Computed values

formula, symmetry, method, result
CuAu-I-type MnPt, -, r²SCAN, energy above the convex hull 0.0 meV atom⁻¹; E_coh per atom 5.21 eV atom⁻¹; density of states at the Fermi energy 0.09 per eV per atom; γ_band 0.42 mJ/(mol K²); D_calc 14.13 g/cm³; ΔEf with SOC -0.739 eV atom⁻¹
cubic CN₇Ta₈, "Fm3̄m, no. 225", r²SCAN, energy above the convex hull 325 meV atom⁻¹; E_coh per atom 7.50 eV atom⁻¹; density of states at the Fermi energy 0.40 per eV per atom; γ_band 15.0 mJ/(mol K²); D_calc 15.09 g/cm³; ΔEf with SOC -0.939 eV atom⁻¹
Y3Ni6Ga2, Im-3m, r²SCAN, energy above the convex hull 0.0 meV atom⁻¹; E_coh per atom 4.70 eV atom⁻¹; density of states at the Fermi energy 0.64 per eV per atom; γ_band 16.5 mJ/(mol K²); D_calc 7.27 g/cm³
monoclinic F₈KZr₂, "C2/m, no. 12", r²SCAN, energy above the convex hull 25 meV atom⁻¹; E_coh per atom 5.55 eV atom⁻¹; density of states at the Fermi energy 0.26 per eV per atom; γ_band 6.7 mJ/(mol K²); D_calc 4.48 g/cm³
tetragonal AlZr₈, "I4/mmm, no. 139", r²SCAN, energy above the convex hull 47 meV atom⁻¹; E_coh per atom 5.55 eV atom⁻¹; density of states at the Fermi energy 0.92 per eV per atom; γ_band 19.44 mJ/(mol K²); D_calc 6.25 g/cm³
monoclinic Co₃FeIr, "C2/m, no. 12", r²SCAN, energy above the convex hull 93 meV atom⁻¹; E_coh per atom 5.19 eV atom⁻¹; density of states at the Fermi energy 0.69 per eV per atom; γ_band 8.20 mJ/(mol K²); D_calc 11.78 g/cm³; ΔEf with SOC 0.000 eV atom⁻¹
tetragonal Mo₂NbVW₄, "P4̄m2, no. 115", r²SCAN, energy above the convex hull 19 meV atom⁻¹; E_coh per atom 6.86 eV atom⁻¹; density of states at the Fermi energy 0.42 per eV per atom; γ_band 7.84 mJ/(mol K²); D_calc 14.14 g/cm³; ΔEf with SOC -0.070 eV atom⁻¹
Sr4PtIn, C2/c, r²SCAN, energy above the convex hull 70 meV atom⁻¹; E_coh per atom 3.06 eV atom⁻¹; density of states at the Fermi energy 0.68 per eV per atom; γ_band 9.66 mJ/(mol K²); D_calc 4.91 g/cm³; ΔEf with SOC -0.502 eV atom⁻¹
Mn5Ge3, C2/c, r²SCAN, energy above the convex hull 63 meV atom⁻¹; E_coh per atom 3.60 eV atom⁻¹; density of states at the Fermi energy 0.58 per eV per atom; γ_band 11.04 mJ/(mol K²); D_calc 6.82 g/cm³
hexagonal AlAuCuMg₃Y₃, "P6̄, no. 174", r²SCAN, energy above the convex hull 9 meV atom⁻¹; E_coh per atom 3.60 eV atom⁻¹; density of states at the Fermi energy 0.57 per eV per atom; γ_band 12.15 mJ/(mol K²); D_calc 5.11 g/cm³; ΔEf with SOC -0.452 eV atom⁻¹
monoclinic Nb₄Ta₃W₄, "C2/m, no. 12", r²SCAN, energy above the convex hull 36 meV atom⁻¹; E_coh per atom 7.44 eV atom⁻¹; density of states at the Fermi energy 0.90 per eV per atom; γ_band 23.4 mJ/(mol K²); D_calc 14.57 g/cm³; ΔEf with SOC -0.032 eV atom⁻¹
cubic B₆Co₂₁Re₂, "Fm3̄m, no. 225", r²SCAN, energy above the convex hull 34 meV atom⁻¹; E_coh per atom 5.32 eV atom⁻¹; density of states at the Fermi energy 0.95 per eV per atom; γ_band 65.2 mJ/(mol K²); D_calc 9.95 g/cm³; ΔEf with SOC -0.098 eV atom⁻¹
tetragonal GeLaNNi, "P4/nmm, no. 129", r²SCAN, energy above the convex hull 0.0 meV atom⁻¹; E_coh per atom 5.29 eV atom⁻¹; density of states at the Fermi energy 0.34 per eV per atom; γ_band 3.16 mJ/(mol K²); D_calc 7.36 g/cm³
monoclinic Fe₂Se₃Te, "Pm, no. 6", r²SCAN, energy above the convex hull 115 meV atom⁻¹; E_coh per atom 3.41 eV atom⁻¹; density of states at the Fermi energy 0.29 per eV per atom; γ_band 4.14 mJ/(mol K²); D_calc 6.27 g/cm³; ΔEf with SOC -0.208 eV atom⁻¹
Ba2La3S6, C2/m, r2SCAN+rVV10, energy above the convex hull 73 meV atom⁻¹; E_coh per atom 5.66 eV atom⁻¹; density of states at the Fermi energy 0.31 per eV per atom; γ_band 7.9 mJ/(mol K²); D_calc 4.33 g/cm³
tetragonal CrIr₂Ni, "P4/mmm, no. 123", r²SCAN, energy above the convex hull 65 meV atom⁻¹; E_coh per atom 5.72 eV atom⁻¹; density of states at the Fermi energy 1.28 per eV per atom; γ_band 12.04 mJ/(mol K²); D_calc 15.87 g/cm³; ΔEf with SOC -0.131 eV atom⁻¹
K3CaIr2O9, P63/mmc, r²SCAN, energy above the convex hull 0.0 meV atom⁻¹; E_coh per atom 4.46 eV atom⁻¹; density of states at the Fermi energy 0.36 per eV per atom; γ_band 12.8 mJ/(mol K²); D_calc 5.10 g/cm³; ΔEf with SOC -1.509 eV atom⁻¹
hexagonal CuGe₂La₂Rh, "P6̄m2, no. 187", r²SCAN, energy above the convex hull 38 meV atom⁻¹; E_coh per atom 4.99 eV atom⁻¹; density of states at the Fermi energy 0.81 per eV per atom; γ_band 11.46 mJ/(mol K²); D_calc 7.29 g/cm³
orthorhombic Al₄Pd₂SrY, "Amm2, no. 38", r²SCAN, energy above the convex hull 45 meV atom⁻¹; E_coh per atom 4.27 eV atom⁻¹; density of states at the Fermi energy 0.49 per eV per atom; γ_band 9.28 mJ/(mol K²); D_calc 5.00 g/cm³
Li5ScSn6, P2/m, r²SCAN, energy above the convex hull 15 meV atom⁻¹; E_coh per atom 3.00 eV atom⁻¹; density of states at the Fermi energy 0.28 per eV per atom; γ_band 8.0 mJ/(mol K²); D_calc 5.27 g/cm³; ΔEf with SOC -0.380 eV atom⁻¹
CaAg2Au4Al, R-3m, r²SCAN, energy above the convex hull 100 meV atom⁻¹; E_coh per atom 3.49 eV atom⁻¹; density of states at the Fermi energy 0.22 per eV per atom; γ_band 4.24 mJ/(mol K²); D_calc 12.08 g/cm³; ΔEf with SOC -0.355 eV atom⁻¹
monoclinic AlBiGa, "P2₁/m, no. 11", r²SCAN, energy above the convex hull 155 meV atom⁻¹; E_coh per atom 2.77 eV atom⁻¹; density of states at the Fermi energy 0.35 per eV per atom; γ_band 2.49 mJ/(mol K²); D_calc 7.24 g/cm³; ΔEf with SOC 0.152 eV atom⁻¹
orthorhombic Nb₂NiS₄, "Pnnm, no. 58", r²SCAN, energy above the convex hull 0.0 meV atom⁻¹; E_coh per atom 5.33 eV atom⁻¹; density of states at the Fermi energy 0.03 per eV per atom; γ_band 0.56 mJ/(mol K²); D_calc 5.32 g/cm³
monoclinic CCaCo, "P2₁/c, no. 14", r²SCAN, energy above the convex hull 34 meV atom⁻¹; E_coh per atom 4.93 eV atom⁻¹; density of states at the Fermi energy 0.14 per eV per atom; γ_band 0.96 mJ/(mol K²); D_calc 4.29 g/cm³